Computed values

tetragonal ordered Mg₀.₅Zn₀.₅Rh (space group P4/mmm, no. 123) / r²SCAN / zz component of the Zn electric-field-gradient tensor in its principal axis system 0.41 ×10²¹ V/m² / asymmetry parameter of the electric field gradient at Zn 0.00 / modulus of the zinc nuclear quadrupole coupling e²Qq/h 1.20 MHz / frequency of the uppermost Zn NQR line 0.361 MHz
CsCeCr2O8 (space group C2/m) / r2SCAN+U / zz component of the Cs electric-field-gradient tensor in its principal axis system -7.35 ×10²¹ V/m² / asymmetry parameter of the electric field gradient at Cs 0.37 / modulus of the cesium nuclear quadrupole coupling e²Qq/h 0.610 MHz / frequency of the uppermost Cs NQR line 0.129 MHz / zz component of the Cr electric-field-gradient tensor in its principal axis system -1.38 ×10²¹ V/m² / asymmetry parameter of the electric field gradient at Cr 0.58
hexagonal SrCaNi₄Si₂ (space group P6̄m2, no. 187) / r²SCAN / zz component of the Sr electric-field-gradient tensor in its principal axis system -10.9 ×10²¹ V/m² / asymmetry parameter of the electric field gradient at Sr 0.00 / modulus of the strontium nuclear quadrupole coupling e²Qq/h 80.2 MHz / frequency of the uppermost Sr NQR line 13.4 MHz / zz component of the Ca electric-field-gradient tensor in its principal axis system -3.79 ×10²¹ V/m² / asymmetry parameter of the electric field gradient at Ca 0.00
tetragonal Ce₂N₂Te (space group I4/mmm, no. 139) / r²SCAN / zz component of the N electric-field-gradient tensor in its principal axis system 0.54 ×10²¹ V/m² / asymmetry parameter of the electric field gradient at N 0.00 / modulus of the nitrogen nuclear quadrupole coupling e²Qq/h 0.268 MHz / frequency of the uppermost N NQR line 0.201 MHz / zz component of the Te electric-field-gradient tensor in its principal axis system -0.96 ×10²¹ V/m² / asymmetry parameter of the electric field gradient at Te 0.00
orthorhombic V₂CrCo₃ (space group Cmmm, no. 65) / r²SCAN / zz component of the V electric-field-gradient tensor in its principal axis system -0.76 ×10²¹ V/m² / asymmetry parameter of the electric field gradient at V 0.30 / modulus of the vanadium nuclear quadrupole coupling e²Qq/h 0.958 MHz / frequency of the uppermost V NQR line 0.203 MHz / zz component of the Cr electric-field-gradient tensor in its principal axis system -0.90 ×10²¹ V/m² / asymmetry parameter of the electric field gradient at Cr 0.33
triclinic C₈H₈AgN₃O₃ (space group P1̄, no. 2) / r2SCAN+rVV10 / zz component of the Ag electric-field-gradient tensor in its principal axis system -10.9 ×10²¹ V/m² / asymmetry parameter of the electric field gradient at Ag 0.31
Rb2NaNp3S8 (space group Pc) / r2SCAN+rVV10 / zz component of the Na electric-field-gradient tensor in its principal axis system 0.47 ×10²¹ V/m² / asymmetry parameter of the electric field gradient at Na 0.16 / modulus of the sodium nuclear quadrupole coupling e²Qq/h 1.19 MHz / frequency of the uppermost Na NQR line 0.598 MHz
rhombohedral Bi₂NiGaO₆ (space group R3, no. 146) / r2SCAN+U / zz component of the Ni electric-field-gradient tensor in its principal axis system -0.35 ×10²¹ V/m² / asymmetry parameter of the electric field gradient at Ni 0.84 / modulus of the nickel nuclear quadrupole coupling e²Qq/h 1.36 MHz / frequency of the uppermost Ni NQR line 0.757 MHz / zz component of the Ga electric-field-gradient tensor in its principal axis system 2.48 ×10²¹ V/m² / asymmetry parameter of the electric field gradient at Ga 0.04
Ta3Mo2Mn (space group Cmmm) / r²SCAN / zz component of the Mn electric-field-gradient tensor in its principal axis system -1.43 ×10²¹ V/m² / asymmetry parameter of the electric field gradient at Mn 0.12 / modulus of the manganese nuclear quadrupole coupling e²Qq/h 11.4 MHz / frequency of the uppermost Mn NQR line 3.41 MHz
orthorhombic VFe₁₄Ge (space group Cmmm, no. 65) / r²SCAN / zz component of the V electric-field-gradient tensor in its principal axis system 3.97 ×10²¹ V/m² / asymmetry parameter of the electric field gradient at V 0.47 / modulus of the vanadium nuclear quadrupole coupling e²Qq/h 5.00 MHz / frequency of the uppermost V NQR line 1.05 MHz / zz component of the Ge electric-field-gradient tensor in its principal axis system 1.70 ×10²¹ V/m² / asymmetry parameter of the electric field gradient at Ge 0.35
trigonal ZnRhTeO₆ (space group P3̄1c, no. 163) / r²SCAN / zz component of the Zn electric-field-gradient tensor in its principal axis system -0.41 ×10²¹ V/m² / asymmetry parameter of the electric field gradient at Zn 0.06 / modulus of the zinc nuclear quadrupole coupling e²Qq/h 1.21 MHz / frequency of the uppermost Zn NQR line 0.362 MHz / zz component of the Rh electric-field-gradient tensor in its principal axis system 6.50 ×10²¹ V/m² / asymmetry parameter of the electric field gradient at Rh 0.00
orthorhombic PtPTe (space group Pbcn, no. 60) / r2SCAN+rVV10 / zz component of the P electric-field-gradient tensor in its principal axis system -6.80 ×10²¹ V/m² / asymmetry parameter of the electric field gradient at P 0.90 / zz component of the Te electric-field-gradient tensor in its principal axis system -39.4 ×10²¹ V/m² / asymmetry parameter of the electric field gradient at Te 0.98